Computed values

Calculations on wolframite-type gallium orthotantalate [P2/c] with r²SCAN yield a total magnetic moment per formula unit of 0.00 μB.
With r²SCAN, we obtain for AlW5 [Cmmm] a total magnetic moment per formula unit of 0.00 μB.
Calculations on CoFe3N [P4/mmm] with r²SCAN yield a total magnetic moment per formula unit of 9.78 μB.
Calculations on HfSc2Au2Ba4O8 [C2/m] with r²SCAN yield a total magnetic moment per formula unit of 0.00 μB.
Calculations on lanthanum iron oxide (LaFeO3) [P-3m1] with PBEsol (remark: another spin order may be lower) yield a total magnetic moment per formula unit of 5.0 μB.
With SOGGA11, we obtain for IrMn3 [I4/mmm] a total magnetic moment per formula unit of 0.00 μB.
With r²SCAN, we obtain for Ba2PF [Pbca] a total magnetic moment per formula unit of 0.00 μB.
Calculations on NiCo2Cu [P4/mmm] with LAK (remark: another spin order may be lower) yield a total magnetic moment per formula unit of 4.47 μB.
With r²SCAN, we obtain for Pt2Ir3La [P6/mmm] a total magnetic moment per formula unit of 0.00 μB.
Calculations on AgSrBaSb [F-43m] with r2SCAN+rVV10 yield a total magnetic moment per formula unit of 0.00 μB.
With r2SCAN+rVV10, we obtain for In13Ni9Co6Cs2Sb4 [R-3m] (remark: the magnetic order is undecided) a total magnetic moment per formula unit of 6.71 μB.
With r2SCAN+rVV10, we obtain for PbKRb2Cl6 [P21/c] a total magnetic moment per formula unit of 0.00 μB.
With r2SCAN+rVV10, we obtain for MgNa2F4 [I4/mmm] a total magnetic moment per formula unit of 0.00 μB.
With SCAN+rVV10, we obtain for Pt2Ni [Cmmm] (remark: another spin order may be lower) a total magnetic moment per formula unit of 1.55 μB.
With r²SCAN, we obtain for TaSnS2 [P63/mmc] a total magnetic moment per formula unit of 0.00 μB.
Calculations on aluminium diboride (AlB2) [P6/mmm] with PBE yield a total magnetic moment per formula unit of 0.00 μB.